Computed values

When RbNaHgF6 (P312) is calculated with r2SCAN meta-GGA, the hole effective mass m$_h$* in the (001) plane is 37 m0 and the hole effective mass along the c axis is 28 m0.
We ran r²SCAN+rVV10 on Cs$_3$PaTe$_4$ (Cmmm, no. 65) and found that its hole effective mass along the c axis is 0.73 m0, its effective mass of holes in the b direction is 0.78 m0 and its effective hole mass parallel to a is 1.1 m0.